Calculated properties

Calculations on CuPt2Ti(110) surface (P4/mmm) (4.6 Å film) with HSE06 yield a computed bandgap of 0.00 eV.
With evGW@r2SCAN, we obtain for TaGaBa2O6 (Fm-3m) a computed bandgap of 6.40 eV.
With rev-vdW-DF2, we obtain for SnAuAgBaSe4 (C2) a computed bandgap of 0.44 eV.
With HSE06, we obtain for GaKTe2 (C2/c) a computed bandgap of 2.12 eV.
With HLE16, we obtain for NaRb3S2 (P-4m2) (on the lattice of Cs3NaS2) a computed bandgap of 3.06 eV.
With HSE06, we obtain for NiPdAg3 (P2/m) (at 16 GPa) a computed bandgap of 0.00 eV.
With HSE06, we obtain for FrZnAs (P-6m2) a computed bandgap of 0.64 eV.
With HSE06, we obtain for Li2GeBr4 (I4/mmm) a computed bandgap of 1.57 eV.
Calculations on Ca2LaZn (I4/mmm) with r2SCAN yield a computed bandgap of 0.00 eV.
Calculations on SnYBa2O6 (Fm-3m) with HSE06 yield a computed bandgap of 0.00 eV.
Calculations on Sn3CoCu2S8 (R-3m) with HSE06 yield a computed bandgap of 0.77 eV.
Calculations on SnBaS3 (R-3c) with r2SCANh yield a computed bandgap of 0.86 eV.